Simulation summary

Within r²SCAN + spin-orbit coupling, cubic VMn2Fe (F-43m) is found to have a spin magnetisation of 1.54 T.

rhombohedral CaLa2Ni9 (R3m) was studied in r²SCAN + spin-orbit coupling, where its spin magnetisation equals 0.12 T.

orthorhombic Mn5Ru6Ga (Cmmm) was studied in r²SCAN + spin-orbit coupling, where its spin magnetisation equals 1.08 T.

Within r²SCAN + spin-orbit coupling, orthorhombic Ta2Co3Rh3 (Pmmm) is found to have a spin magnetisation of 0.37 T.

tetragonal Ta5CrMn4 (P4/mmm) was studied in r²SCAN + spin-orbit coupling, where its spin magnetisation equals 0.06 T.

tetragonal FeNiP (P4/nmm) was studied in r²SCAN + spin-orbit coupling, where its spin magnetisation equals 0.41 T.

Y2CoC4 (Ibam) was studied in r²SCAN + spin-orbit coupling, where its spin magnetisation equals 0.10 T.

Within r²SCAN + spin-orbit coupling, orthorhombic Ni5Ir2Ga (Fmmm) is found to have a spin magnetisation of 0.52 T.

tetragonal Fe4Co4Ni5 (I4/m) was studied in r²SCAN + spin-orbit coupling, where its spin magnetisation equals 1.83 T.

Within r²SCAN + spin-orbit coupling, Ti6NbZn (P4/mmm) is found to have a spin magnetisation of 0.31 T.

Within r²SCAN + spin-orbit coupling, monoclinic Co4Ni4Ir (C2/m) is found to have a spin magnetisation of 1.30 T.

tetragonal MnFeGa (I4mm) was studied in r²SCAN + spin-orbit coupling, where its spin magnetisation equals 1.73 T.

Within r²SCAN + spin-orbit coupling, tetragonal ScFe2Al4 (I4/mmm) is found to have a spin magnetisation of 0.08 T.

Within r²SCAN + spin-orbit coupling, hexagonal ScNi7 (P-6m2) is found to have a spin magnetisation of 0.44 T.

Within r²SCAN + spin-orbit coupling, tetragonal MnFe2Pd9 (P4/mmm) is found to have a spin magnetisation of 0.92 T.

tetragonal Mn6AlGe (P4/mmm) was studied in r²SCAN + spin-orbit coupling, where its spin magnetisation equals 0.57 T.

tetragonal Sc5Co4In (P4/mmm) was studied in r²SCAN + spin-orbit coupling, where its spin magnetisation equals 0.12 T.

Within r²SCAN + spin-orbit coupling, monoclinic Cs2SrV3F12 (C2/m) is found to have a spin magnetisation of 0.27 T.

tetragonal NbMnPd6 (P4/mmm) was studied in r²SCAN + spin-orbit coupling, where its spin magnetisation equals 0.45 T.

Within r²SCAN + spin-orbit coupling, tetragonal Fr3MnBr5 (I4/mcm) is found to have a spin magnetisation of 0.16 T.

rhombohedral InCrO3 (R-3) was studied in r²SCAN + spin-orbit coupling, where its spin magnetisation equals 0.62 T.

Within r²SCAN + spin-orbit coupling, CaMn4S8 (R-3m) is found to have a spin magnetisation of 0.19 T.

monoclinic Ni4Pd2Pt3 (C2/m) was studied in r²SCAN + spin-orbit coupling, where its spin magnetisation equals 0.51 T.

trigonal Zr3Co8Au (P3m1) was studied in r²SCAN + spin-orbit coupling, where its spin magnetisation equals 0.73 T.

Within r²SCAN + spin-orbit coupling, orthorhombic Cs3Rh2O4 (Cmcm) is found to have a spin magnetisation of 0.18 T.

VNi7 (Fm-3m) was studied in r²SCAN + spin-orbit coupling, where its spin magnetisation equals 0.32 T.

Within r²SCAN + spin-orbit coupling, tetragonal Mn2CoGaC (P4/mmm) is found to have a spin magnetisation of 1.47 T.

Measurements on Fe3Co (phase not stated) find a saturation magnetisation of 2.504 T (298 K). D03 Fe3Co was studied in r²SCAN + spin-orbit coupling, where its spin magnetisation equals 2.47 T.

Within r²SCAN + spin-orbit coupling, Sc2CoZn3 (R-3m) is found to have a spin magnetisation of 0.09 T.

Measurements on CuMg0.5Mn1.5O4 (alloy, spinel, Fd-3m) find a saturation moment per atom of 0.399 μB (4.2 K, treated at 900 C in O2, furnace cooled). Within r²SCAN + spin-orbit coupling, cubic Cu2MgMn3O8 (P4332) is found to have a spin magnetisation of 0.73 T.

Within r²SCAN + spin-orbit coupling, tetragonal LaCuON (P4/nmm) is found to have a spin magnetisation of 0.20 T.

triclinic C20H16MnN6O10 (P-1) was studied in r²SCAN + spin-orbit coupling, where its spin magnetisation equals 0.12 T.